First-principles data

Formula	Space group	Case	Functional	Result	experiment
ReTe2	P-1	-	r2SCAN+rVV10	G-modulus 26.2 GPa; Young's modulus E 65.5 GPa; Poisson coefficient 0.25; ρ_calc 9.40 g cm⁻³; inverse volume compressibility 30.4 GPa; elastic anisotropy (universal index) 9.8	ReTe2 (orthorhombic, Pbca): density 9.712 g/cm³ (calculated from lattice constants)
V4Pd	Fmmm	(010) surface, 4.2 Å film	DFT (PBEsol)	surface energy 2.4 J/m2	-